{"compound": "calcium stannate", "space_group": "R-3, No. 148", "system": "temperature: 500", "method": "DFT-r2SCAN", "largest principal value of the r2SCAN BTE lattice thermal conductivity tensor at 500 K [W m⁻¹ K⁻¹]": 7.52, "average lattice thermal conductivity κ_L at 500 K without isotope scattering (Boltzmann transport equation, r2SCAN) [W m⁻¹ K⁻¹]": 6.81, "Γ_4ph/Γ_total of heat-carrying phonons at 500 K (r2SCAN, BTE) [%]": 5.9, "mean free path above which phonons carry half of the heat at 500 K (Boltzmann transport, r²SCAN) [nm]": 35.6, "κ_lat along the a axis at 500 K from the phonon Boltzmann equation in r2SCAN [W m⁻¹ K⁻¹]": 7.52, "κ_L along b at 500 K (r2SCAN, phonon BTE) [W m⁻¹ K⁻¹]": 7.52}